Calculated properties

Task: estimate the r²SCAN result for Fe6GaGe [P-6m2].
Answer: formation energy per atom -0.07 eV per atom

Q: What does r²SCAN give for YRuGa4 [P2_1/m]?
A: The Vzz at the Y nucleus is -3.52 ×10²¹ V/m², the quadrupole asymmetry parameter for yttrium is 0.19, the Vzz at the Ru nucleus is 4.54 ×10²¹ V/m², the quadrupole asymmetry parameter for ruthenium is 0.98, the size of the Ru NMR quadrupolar coupling CQ is 50.5 MHz and the frequency of the uppermost Ru NQR line is 13.4 MHz.

Task: estimate the r²SCAN + spin-orbit coupling result for HfNb3Fe8 [P3m1].
Answer: Hf orbital magnetic moment (spin quantization axis along c) -0.019 Bohr magnetons

Q: What does r²SCAN+rVV10 give for La3Bi2S [P-3m1]?
A: The per-atom electron population of the occupied La(5d) states is 2.0, the per-atom electron population of the occupied La(4f) states is 0.2, the occupied La 4f band center relative to the Fermi level is -1.77 eV, the per-atom electron population of the occupied Bi(6s) states is 1.6, the occupied Bi 6s band center relative to the Fermi level is -10.58 eV and the per-atom electron population of the occupied Bi(6p) states is 3.7.

Q: What does r²SCAN give for La3TcO7 [Cmcm]?
A: The convex hull distance ΔE_hull is 6 meV/atom, the E_coh is 6.56 eV per atom and the theoretical density is 6.50 g/cm³.

Task: estimate the HSE result for C17H11NO [Pc].
Answer: theoretical electronic band gap 2.37 eV

Q: What does r²SCAN with HSE06 band edges give for a Mg dopant on a Lu site (Mg_Lu) in Lu3B5O12 [Pmna] (8i position, fractional coordinates 0.14, 0.0, 0.31) (remark: further charges may be stable)?
A: The PL band width W(300 K) for electron capture by the 0 state is 0.85 eV.

Task: estimate the r²SCAN + spin-orbit coupling result for electrons as charge carriers in AuRhS2 [R-3m] (remark: The undoped crystal's own electrons and holes change the coefficient by 10 μV/K or more up to 10¹⁹ per cm³ at 900 K, and the second set's often at heavier doping and lower temperature too. Those values hang on the gap, and on giving electrons and holes the same relaxation time. r2SCAN usually makes a gap too narrow. HSE06 gives these bands a gap of 1.53 eV).
Answer: thermopower at room temperature for a doping level of 1e+18 cm⁻³ -528 μV K⁻¹, thermopower at room temperature for a doping level of 1e+19 cm⁻³ -332 μV K⁻¹, thermopower at room temperature for a doping level of 1e+20 cm⁻³ -151 μV K⁻¹ and thermopower at room temperature for a doping level of 1e+21 cm⁻³ -43 μV K⁻¹

Q: What does r²SCAN+rVV10 with HSE06 band edges give for P-4m2 HgCdTe2(100) [zincblende (110)] on P21/m V2O5(001)?
A: The ΔEv (HgCdTe2 relative to V2O5) is 2.54 eV and the ΔEc (HgCdTe2 relative to V2O5) is 0.14 eV.

Task: estimate the r²SCAN result for Pr7CoNi28Ru6 [P-6].
Answer: formation energy per atom -0.15 eV per atom

Task: estimate the r²SCAN+rVV10 result for zirconium nitride chloride monolayer/ruthenium aluminide (110).
Answer: unrelaxed W_sep 0.370 J/m², interlayer distance 3.11 Å, WF of the contact 4.83 eV and vacuum level shift on adding the 2D layer -0.106 eV

Task: estimate the r²SCAN+rVV10 with HSE06 band edges result for a N dopant on a Te site (N_Te) in TlBiTe2 [R-3m] (defect formation energy minimized over growth conditions).
Answer: formation energy E_f of the defect with charge 0 for a Fermi level at the top of the valence band 3.25 eV and formation energy E_f of the defect with charge -1 for a Fermi level at the top of the valence band 3.25 eV

Q: What does r²SCAN give for CaBeO2 [P2_12_12_1]?
A: The theoretical density is 3.34 g/cm³, the energy above the convex hull of competing phases is 161 meV/atom and the E_coh is 5.83 eV per atom.

Q: What does rVV10 give for CoTeI [Pmmn] (under uniaxial strain of +2.4% in the [100] direction, other dimensions fixed)?
A: The density of states within about 0.2 eV of the Fermi energy is 0.513 states/eV per atom, the E_strain is 5.403 meV/atom and the stress along the uniaxial loading direction (positive for tension) is 2.605 GPa.

Q: What does HSE06 + spin-orbit coupling give for the Si0.28125Ge0.71875/Si0.90625Sn0.09375 interface grown on Si0.5Ge0.5(001)?
A: The theoretical energy gap of Si0.28125Ge0.71875 is 0.870 eV and the theoretical energy gap of Si0.90625Sn0.09375 is 0.839 eV.

Task: estimate the r²SCAN+U result for ZnMnF6 [R-3] (at 600 K).
Answer: phononic part of the thermal conductivity for heat flow along the crystallographic a axis 2.5 W/m-K, b-axis lattice thermal conductivity 2.5 W/m-K and lattice thermal conductivity along the c axis 3.3 W/m-K

Q: What does r²SCAN+rVV10 give for Ta0.56Nb0.3Bi0.14O2.36 glass (remark: a learned potential made the glass; this method failed its lab check; its conductivities tend to be low)?
A: The thermal conductivity at 100 K from Allen-Feldman theory is 0.325 W/m-K, the thermal conductivity at 150 K from Allen-Feldman theory is 0.439 W/m-K, the thermal conductivity at 200 K from Allen-Feldman theory is 0.522 W/m-K, the thermal conductivity at 250 K from Allen-Feldman theory is 0.584 W/m-K, the thermal conductivity at 400 K from Allen-Feldman theory is 0.691 W/m-K and the thermal conductivity at 500 K from Allen-Feldman theory is 0.727 W/m-K.

Task: estimate the r²SCAN+rVV10 result for In0.06Ge0.46Se0.48 glass (remark: a learned potential made the glass; this method failed its lab check; its conductivities tend to be low).
Answer: thermal conductivity at 100 K from Allen-Feldman theory 0.190 W/m-K, thermal conductivity at 150 K from Allen-Feldman theory 0.205 W/m-K, thermal conductivity at 200 K from Allen-Feldman theory 0.211 W/m-K, thermal conductivity at 250 K from Allen-Feldman theory 0.214 W/m-K, thermal conductivity at 400 K from Allen-Feldman theory 0.218 W/m-K and thermal conductivity at 500 K from Allen-Feldman theory 0.219 W/m-K

Task: estimate the r²SCAN result for Mg4YSc3Ir2 [Amm2].
Answer: lattice constant a 4.496 Å, b 4.503 Å, theoretical density 5.427 g/cm³, ⟨dNN⟩ 2.935 Å, d_min(Sc–first shell) 2.742 Å and longest center-to-vertex distance in the Sc coordination polyhedron 2.802 Å

Task: estimate the r²SCAN+U result for Ba4CoRe2O12 [R-3m] (at 600 kelvin).
Answer: lattice thermal conductivity along the a axis within a single 100 nm grain 1.8 W/m-K, intragrain lattice thermal conductivity along b for a grain size of 100 nm 1.8 W/m-K and lattice thermal conductivity along the c axis within a single 100 nm grain 1.3 W/m-K

Task: estimate the r²SCAN+rVV10 result for I-42d CuInSe2(101) on F-43m AlSb(110).
Answer: work of separation W_sep 0.829 J/m², shortest nearest-neighbour distance across the interface 2.44 Å and interfacial dipole 0.257 eV

Q: What does r²SCAN give for ReNi5 [Cmmm]?
A: The theoretical density is 11.97 g/cm³, the ⟨dNN⟩ is 2.480 Å, the lattice constant a is 3.542 Å, the b is 10.56 Å, the c-axis lattice parameter is 3.558 Å and the mean Re-site bond distance (CN = 12) is 2.496 Å.

Task: estimate the r²SCAN result for CoNi3Si8 [Pm-3m].
Answer: imaginary part of the interband dielectric function at 3 eV 23 and imaginary part of the interband dielectric function at 5 eV 12

Q: What does r²SCAN give for Ti6Ge2As [P-62m]?
A: The average Bader charge of Ti is 1.02 e, the average Bader charge of Ge is -1.96 e and the average Bader charge of As is -2.17 e.